formula & space group & theory & result \\
\hline
Zr$_2$CrIn$_2$Se$_6$ & C2/m & r2SCAN+rVV10 & magnitude of the Cr quadrupole coupling constant 18.6 MHz; highest NQR transition frequency for Cr 9.42 MHz; V$_{zz}$(Zr) -1.62 ×10²¹ V/m²; η of the EFG at Zr 0.97; magnitude of the Zr quadrupole coupling constant 6.90 MHz; highest NQR transition frequency for Zr 1.83 MHz \\
Ni$_9$ScSb$_2$ & P4/mmm & DFT (r2SCAN) & magnitude of the Sb quadrupole coupling constant 18.7 MHz; highest NQR transition frequency for Sb 5.60 MHz \\
C8H4CuN4NiS4 & P42/mmc & r2SCAN+rVV10 & magnitude of the Ni quadrupole coupling constant 65.4 MHz; highest NQR transition frequency for Ni 32.9 MHz; V$_{zz}$(N) -4.82 ×10²¹ V/m²; η of the EFG at N 0.26; magnitude of the N quadrupole coupling constant 2.38 MHz; highest NQR transition frequency for N 1.94 MHz \\
RuTa & Cmmm & DFT (r2SCAN) & magnitude of the Ru quadrupole coupling constant 19.5 MHz; highest NQR transition frequency for Ru 5.79 MHz \\
Ga$_2$Cu$_3$Mg$_2$ & C2/m & DFT (r2SCAN) & magnitude of the Ga quadrupole coupling constant 22.7 MHz; highest NQR transition frequency for Ga 12.6 MHz \\
Sc$_8$AsSe$_4$S$_3$ & R-3m & DFT (r2SCAN) & magnitude of the S quadrupole coupling constant 0.977 MHz; highest NQR transition frequency for S 0.491 MHz \\
ZnMgO$_2$ & P3m1 & DFT (r2SCAN) & magnitude of the Zn quadrupole coupling constant 0.536 MHz; highest NQR transition frequency for Zn 0.161 MHz \\
Ga$_2$Ni$_5$Co & Pbam & DFT (r2SCAN) & magnitude of the Ga quadrupole coupling constant 1.16 MHz; highest NQR transition frequency for Ga 0.588 MHz \\
Zn(NH3)2Cl & C2/c & r2SCAN+rVV10 & magnitude of the N quadrupole coupling constant 2.16 MHz; highest NQR transition frequency for N 1.68 MHz; V$_{zz}$(Cl) -4.15 ×10²¹ V/m²; η of the EFG at Cl 0.28; magnitude of the Cl quadrupole coupling constant 8.21 MHz; highest NQR transition frequency for Cl 4.15 MHz \\
CrCoNi2 & I-4m2 & DFT (r2SCAN) & magnitude of the Co quadrupole coupling constant 8.80 MHz; highest NQR transition frequency for Co 1.89 MHz \\
RbSbBrF$_3$ & P-1 & DFT (r2SCAN) & magnitude of the Sb quadrupole coupling constant 405 MHz; highest NQR transition frequency for Sb 120 MHz; V$_{zz}$(Br) -10.0 ×10²¹ V/m²; η of the EFG at Br 0.32; magnitude of the Br quadrupole coupling constant 74.9 MHz; highest NQR transition frequency for Br 38.1 MHz \\
Zr2CoAg & P4/mmm & DFT (r2SCAN) & magnitude of the Co quadrupole coupling constant 4.17 MHz; highest NQR transition frequency for Co 0.894 MHz; V$_{zz}$(Ag) -1.70 ×10²¹ V/m²; η of the EFG at Ag 0.01 \\
C11H18BNO5 & P21 & r2SCAN+rVV10 & magnitude of the N quadrupole coupling constant 1.26 MHz; highest NQR transition frequency for N 1.23 MHz \\
CaB$_2$N$_2$H$_{10}$ & C2 & r2SCAN+rVV10 & magnitude of the B quadrupole coupling constant 0.266 MHz; highest NQR transition frequency for B 0.136 MHz; V$_{zz}$(N) -7.08 ×10²¹ V/m²; η of the EFG at N 0.36; magnitude of the N quadrupole coupling constant 3.50 MHz; highest NQR transition frequency for N 2.94 MHz \\
Al$_2$MoV$_5$ & I4/mmm & DFT (r2SCAN) & magnitude of the Al quadrupole coupling constant 4.92 MHz; highest NQR transition frequency for Al 1.48 MHz \\
AlGa$_2$Fe$_5$ & I4/mmm & DFT (r2SCAN) & magnitude of the Al quadrupole coupling constant 5.50 MHz; highest NQR transition frequency for Al 1.65 MHz \\
Ga$_2$PtCa & Cmcm & DFT (r2SCAN) & magnitude of the Ga quadrupole coupling constant 24.5 MHz; highest NQR transition frequency for Ga 12.3 MHz \\
Y$_6$Ge$_2$BiSe$_3$ & C2/m & r2SCAN+rVV10 & magnitude of the Bi quadrupole coupling constant 44.1 MHz; highest NQR transition frequency for Bi 7.29 MHz \\
FeCu$_2$GeS$_4$ & I-42m & DFT (r2SCAN) & magnitude of the S quadrupole coupling constant 20.5 MHz; highest NQR transition frequency for S 10.3 MHz \\
La(SO4)Br & C2/m & DFT (r2SCAN) & magnitude of the S quadrupole coupling constant 3.23 MHz; highest NQR transition frequency for S 1.83 MHz; V$_{zz}$(Br) 8.73 ×10²¹ V/m²; η of the EFG at Br 0.10; magnitude of the Br quadrupole coupling constant 65.1 MHz; highest NQR transition frequency for Br 32.6 MHz \\
BiCa$_2$KCl$_8$ & P2/m & r2SCAN+rVV10 & magnitude of the Ca quadrupole coupling constant 1.09 MHz; highest NQR transition frequency for Ca 0.213 MHz; V$_{zz}$(Bi) 14.7 ×10²¹ V/m²; η of the EFG at Bi 0.24; magnitude of the Bi quadrupole coupling constant 150 MHz; highest NQR transition frequency for Bi 24.9 MHz \\
GaTa$_5$Ge$_2$ & I4/mcm & DFT (r2SCAN) & magnitude of the Ge quadrupole coupling constant 39.4 MHz; highest NQR transition frequency for Ge 6.44 MHz \\
CeLa$_3$K$_3$S$_8$ & R-3m & r2SCAN+rVV10 & magnitude of the La quadrupole coupling constant 38.7 MHz; highest NQR transition frequency for La 8.24 MHz; V$_{zz}$(Ce) 8.28 ×10²¹ V/m²; η of the EFG at Ce 0.00 \\
CuRuLa$_4$ & C2/c & DFT (r2SCAN) & magnitude of the Cu quadrupole coupling constant 8.89 MHz; highest NQR transition frequency for Cu 4.87 MHz \\